First-principles data

Nb3Mo13 (Amm2, orthorhombic), at p = 10 GPa / r2SCAN meta-GGA / distance from Mo to its farthest first-shell neighbor: 2.738 angstrom / relative change in volume ΔV/V0: -3.619 %